{"compound": "BiCuP₂Se₆", "space_group": "R3̄, no. 148", "method": "r2SCAN+rVV10", "⟨q_Bader⟩(Bi) [e]": 1.15, "⟨q_Bader⟩(Cu) [e]": 0.43, "⟨q_Bader⟩(P) [e]": 0.40, "⟨q_Bader⟩(Se) [e]": -0.40}
{"compound": "Hf₃CoSi₃", "space_group": "C2/m, no. 12", "method": "r2SCAN meta-GGA", "bulk modulus B [GPa]": 169}
{"compound": "NaY₂MgIrH₁₂", "space_group": "R3m, no. 160", "method": "r2SCANh", "magnetization M [μB/atom]": 0.00}
{"compound": "MgPd₂Cu", "system": "(110) slab, thickness ≈ 11 Å", "method": "DFT (PBEsol)", "electron work function [eV]": 4.38}